Compound, Symmetry, Functional, Result
Cu8 Ir1, "I4/mmm, #139", r2SCAN, unit cell volume 213.5 Å³; number of atoms in the cell 18
Fe3 Ni1, "Cmmm, #65", r2SCAN, unit cell volume (Z = 2) 91.92 Å³